Computed values

* orthorhombic Cs5U2S4ICl8 (#71): r2SCAN+rVV10 band centre from the valence band top (filled shells, S 3p) -3.46 eV, electrons per atom (filled shells, I 5p) 5.7, band centre from the valence band top (filled shells, I 5p) -1.66 eV, electrons per atom (filled shells, Cl 3p) 5.5, band centre from the valence band top (filled shells, Cl 3p) -3.19 eV
* triclinic CsPuBr2Cl6 (#2): r2SCAN+U band centre from the valence band top (filled shells, Br 4p) -1.77 eV, electrons per atom (filled shells, Cl 3p) 5.3, band centre from the valence band top (filled shells, Cl 3p) -1.81 eV
* Ca5Ga2As6 (Pbam): r2SCAN band centre from the valence band top (filled shells, As 4p) -2.40 eV
* rhombohedral CsAg2CeCl6 (#148): r2SCAN+U band centre from the valence band top (filled shells, Ce 4f) -0.19 eV, electrons per atom (filled shells, Cl 3p) 5.5, band centre from the valence band top (filled shells, Cl 3p) -3.18 eV
* tetragonal Cs2WI2Cl4 (#139): r2SCAN+U+rVV10 band centre from the valence band top (filled shells, Cl 3p) -2.85 eV
* monoclinic BiCrSe3 (#11): r2SCAN+rVV10 band centre from the valence band top (filled shells, Se 4p) -3.10 eV
* orthorhombic K3CeP2 (#72): r2SCAN+rVV10 band centre from the valence band top (filled shells, P 3p) -1.63 eV
* rhombohedral K4Ce3BiSe8 (#166): r2SCAN+rVV10 band centre from the valence band top (filled shells, Bi 6s) -11.15 eV, electrons per atom (filled shells, Bi 6p) 2.2, electrons per atom (filled shells, Se 4p) 4.8, band centre from the valence band top (filled shells, Se 4p) -2.66 eV
* Rb2KAmCl6 (R-3m): r2SCAN+rVV10 band centre from the valence band top (filled shells, Am 5f) -0.64 eV, electrons per atom (filled shells, Cl 3p) 5.6, band centre from the valence band top (filled shells, Cl 3p) -2.61 eV
* BiBrCl4 (C2/c): r2SCAN+rVV10 band centre from the valence band top (filled shells, Cl 3p) -1.92 eV
* tetragonal CaGa2Te4 (#82): r2SCAN+rVV10 band centre from the valence band top (filled shells, Te 5p) -1.73 eV
* orthorhombic GeSeBr2 (#52): r2SCAN+rVV10 band centre from the valence band top (filled shells, Br 4p) -2.04 eV
* Sn4TeS3 (Pm): r2SCAN+rVV10 band centre from the valence band top (filled shells, Te 5p) -2.99 eV, electrons per atom (filled shells, S 3p) 4.6, band centre from the valence band top (filled shells, S 3p) -3.58 eV
* cubic In4GeS4 (#205): r2SCAN band centre from the valence band top (filled shells, Ge 4p) -1.53 eV, electrons per atom (filled shells, S 3p) 4.6, band centre from the valence band top (filled shells, S 3p) -2.23 eV
* RbNaTl2Cl4 (P2/m): r2SCAN+rVV10 band centre from the valence band top (filled shells, Cl 3p) -1.81 eV
* tetragonal Cs2TaI2Br4 (#139): r2SCAN+rVV10 band centre from the valence band top (filled shells, Br 4p) -3.93 eV